hexagonal lanthanum magnesium nickel oxide (La2MgNiO5) (P-6m2, no. 187) was studied in r2SCAN+U, where its cell volume (9 atoms) equals 148.2 Å³. tetragonal FNaRaS (P4/nmm, no. 129) was studied in PET-MAD-S 1.6 (machine-learned potential), where its cell volume V (8 atoms) equals 191.5 Å³ and its volume per atom equals 23.93 Å³. rhombohedral ordered Ga0.5Al0.5P0.75As0.25 (R3m, no. 160) was studied in PBEsol, where its volume of the unit cell (hexagonal axes, 24 atoms) equals 501.4 Å³. Within r²SCAN, triclinic NaO6ReSi (P-1, no. 2) is found to have a cell volume (Z = 8) of 1100 Å³.